{"compound": "YHg", "space_group": "Pm-3m", "method": "DFT-PBE", "volume of the conventional unit cell (Z = 1) [Å³]": 51.82, "volume per atom [Å³]": 25.91}
{"compound": "Ba4Sr15La", "space_group": "P4/mmm", "method": "DFT-r2SCAN", "volume of the conventional unit cell (Z = 1) [Å³]": 1146}
{"compound": "Ge8S3Se5", "space_group": "C2/m", "method": "DFT-PBEsol", "volume of the conventional unit cell [Å³]": 659.9, "number of atoms in the cell": 32, "volume per atom [Å³]": 20.62}
{"compound": "HfZrTi4N6", "space_group": "C2/m, No. 12", "method": "DFT-PBEsol", "volume of the conventional unit cell [Å³]": 243.3, "number of atoms in the cell": 24}
{"compound": "pyrite iridium ditelluride", "method": "PET-OMat-S (machine-learned potential)", "volume of the conventional unit cell (12 atoms) [Å³]": 279.8}
{"compound": "IrPt2Pd2Ni3Si4", "space_group": "Pm, No. 6", "method": "DFT-PBE", "volume of the conventional unit cell (12 atoms) [Å³]": 160.7, "volume per atom [Å³]": 13.39}
{"compound": "PbSnSSe", "space_group": "Pmm2", "method": "rVV10", "volume of the conventional unit cell (Z = 2) [Å³]": 220.4, "volume per atom [Å³]": 27.55}
{"compound": "Lu3InC6N12", "space_group": "R3", "method": "PET-MAD-S 1.6 (machine-learned potential)", "volume of the conventional unit cell (hexagonal axes) [Å³]": 988.5, "number of formula units Z": 3, "volume per atom [Å³]": 14.98}
{"compound": "RbCu3SSe", "space_group": "P3m1, No. 156", "method": "DFT-HSE06", "volume of the conventional unit cell (Z = 1) [Å³]": 166.9}
{"compound": "BaSi3", "space_group": "P63/mmc, No. 194", "method": "DFT-r2SCAN", "volume of the conventional unit cell (8 atoms) [Å³]": 187.5, "volume per atom [Å³]": 23.44}
{"compound": "Mo6As5P", "space_group": "P-62m", "method": "WC", "volume of the conventional unit cell [Å³]": 188.0, "number of formula units Z": 1, "volume per atom [Å³]": 15.67}
{"compound": "MgO2", "space_group": "Pa-3", "method": "PET-OMAD-S (machine-learned potential)", "volume of the conventional unit cell (12 atoms) [Å³]": 113.5}
{"compound": "Ga3SbN4", "space_group": "Cm", "method": "MACE-MPA-0 (machine-learned potential)", "volume of the conventional unit cell (16 atoms) [Å³]": 215.1}
{"compound": "Cs3VS4", "space_group": "Cmc21, No. 36", "method": "DFT-PBE", "volume of the conventional unit cell [Å³]": 1208, "number of formula units Z": 4}
{"compound": "copper metavanadate (CuV2O6)", "space_group": "C2/m, No. 12", "method": "CHGNet 0.3.0 (machine-learned potential)", "volume of the conventional unit cell [Å³]": 228.5, "number of atoms in the cell": 18, "volume per atom [Å³]": 12.69}
{"compound": "InGa5TeS5", "space_group": "Cm", "method": "rev-vdW-DF2", "volume of the conventional unit cell (Z = 2) [Å³]": 582.4}